Calculated properties

compound & symmetry & method & remark & result \\
\hline
Ba$_{3}$SnSi$_{2}$O$_{8}$ & C2 & r2SCAN meta-GGA & - & volume of the unit cell 446.9 Å³; number of formula units Z 2 \\
ZrSiO$_{4}$ & R$\bar{3}$m & r2SCAN+D4 & - & cell volume V (hexagonal axes, 36 atoms) 702.4 Å³ \\
InSbS2 & Cm & rVV10 & - & unit cell volume (8 atoms) 212.7 Å³ \\
Cu2US4 & Imma, orthorhombic & r2SCAN meta-GGA & - & unit cell volume 552.4 Å³; number of atoms in the cell 28; volume per atom 19.73 Å³ \\
C$_{7}$H$_{4}$O$_{3}$S & P2$_{1}$/c & r2SCAN+rVV10 & - & volume of the conventional unit cell (60 atoms) 642.6 Å³; volume per atom 10.71 Å³ \\
Lu$_{2}$NiO$_{4}$ & Fmmm & HSE06 hybrid DFT & - & unit cell volume 323.7 Å³; number of formula units Z 4; volume per atom 11.56 Å³ \\
AgAlS$_{2}$ & R3m & PET-MAD-S 1.6 (machine-learned potential) & - & volume of the unit cell (hexagonal axes) 221.4 Å³; number of atoms in the cell 12; volume per atom 18.45 Å³ \\
Ta2PtCu & P4/mmm & EAM (force field) & doubtful: it relaxed to a cell whose proportions differ from the given one's by over 8% & volume of the unit cell (Z = 1) 63.57 Å³ \\